Calculated properties

orthorhombic intermetallic Zr₆TaIr₅ (Cmmm)
functional: r²SCAN
convex hull distance ΔE_hull: 117 meV/atom
cohesion energy: 7.22 eV/atom
N(E_F): 0.52 per eV per atom
band value of the electronic specific heat coefficient: 14.8 mJ/(mol K²)
density ρ: 12.96 g/cm^3
formation energy with SOC: -0.733 eV/atom

cubic intermetallic YPd₄In (F4̄3m)
functional: r²SCAN
convex hull distance ΔE_hull: 96 meV/atom
cohesion energy: 4.51 eV/atom
N(E_F): 0.48 per eV per atom
band value of the electronic specific heat coefficient: 6.78 mJ/(mol K²)
density ρ: 9.71 g/cm^3

monoclinic barium zinc silicide (Ba₂Zn₃Si₄) (C2/m)
functional: r²SCAN
convex hull distance ΔE_hull: 36 meV/atom
cohesion energy: 3.35 eV/atom
N(E_F): 0.11 per eV per atom
band value of the electronic specific heat coefficient: 2.43 mJ/(mol K²)
density ρ: 5.00 g/cm^3

orthorhombic intermetallic Zr₆Fe₂Ir (Immm)
functional: r²SCAN
convex hull distance ΔE_hull: 105 meV/atom
cohesion energy: 5.84 eV/atom
N(E_F): 0.82 per eV per atom
band value of the electronic specific heat coefficient: 17.37 mJ/(mol K²)
density ρ: 8.18 g/cm^3
formation energy with SOC: -0.218 eV/atom

rhombohedral intermetallic ScPd₆In₈ (R3̄)
functional: r²SCAN
convex hull distance ΔE_hull: 5 meV/atom
cohesion energy: 3.80 eV/atom
N(E_F): 0.27 per eV per atom
band value of the electronic specific heat coefficient: 9.6 mJ/(mol K²)
density ρ: 8.87 g/cm^3

Ag4SeF (P21/m)
functional: r²SCAN
convex hull distance ΔE_hull: 65 meV/atom
cohesion energy: 2.91 eV/atom
N(E_F): 0.25 per eV per atom
band value of the electronic specific heat coefficient: 3.54 mJ/(mol K²)
density ρ: 7.69 g/cm^3

tetragonal strontium copper phosphide (SrCu₈P₄) (I4/m)
functional: r²SCAN
convex hull distance ΔE_hull: 3 meV/atom
cohesion energy: 3.90 eV/atom
N(E_F): 0.28 per eV per atom
band value of the electronic specific heat coefficient: 8.6 mJ/(mol K²)
density ρ: 6.19 g/cm^3

CaYMn4Ge4 (P4/mmm)
functional: r²SCAN
convex hull distance ΔE_hull: 1 meV/atom
cohesion energy: 4.01 eV/atom
N(E_F): 0.28 per eV per atom
band value of the electronic specific heat coefficient: 6.7 mJ/(mol K²)
density ρ: 5.74 g/cm^3

LaRhSi2 (Pnma)
functional: r²SCAN
convex hull distance ΔE_hull: 28 meV/atom
cohesion energy: 5.64 eV/atom
N(E_F): 0.44 per eV per atom
band value of the electronic specific heat coefficient: 4.16 mJ/(mol K²)
density ρ: 6.48 g/cm^3

tetragonal intermetallic HfFePt₂ (P4/mmm)
functional: r²SCAN
convex hull distance ΔE_hull: 74 meV/atom
cohesion energy: 6.41 eV/atom
N(E_F): 0.38 per eV per atom
band value of the electronic specific heat coefficient: 3.56 mJ/(mol K²)
density ρ: 16.8 g/cm^3
formation energy with SOC: -0.799 eV/atom

monoclinic iron palladium arsenide (Fe₃PdAs₄) (Pm)
functional: r²SCAN
convex hull distance ΔE_hull: 59 meV/atom
cohesion energy: 3.82 eV/atom
N(E_F): 0.30 per eV per atom
band value of the electronic specific heat coefficient: 5.76 mJ/(mol K²)
density ρ: 7.94 g/cm^3

cubic barium palladium oxide (BaPd₃O₄) (Pm3̄n)
functional: r²SCAN
convex hull distance ΔE_hull: 46 meV/atom
cohesion energy: 4.37 eV/atom
N(E_F): 0.15 per eV per atom
band value of the electronic specific heat coefficient: 2.88 mJ/(mol K²)
density ρ: 8.11 g/cm^3